{"compound": "tetragonal WO3", "space_group": "P4/ncc", "system": "In substituting for W, 25% In", "method": "r2SCAN", "remark": "doubtful: the cells may differ in a second way, such as a distortion that only some of them made, so their differences needn't come from the stated change", "mean distance from the doped site to its 5 nearest neighbours [Å]": 2.145, "change in volume per atom [%]": -3.534}